Crystal, Symmetry, Method, Electronic heat capacity coefficient γ [mJ/(mol K²)]
SrRuIrAs2, I-4m2, PBEsol+DMFT, 4.890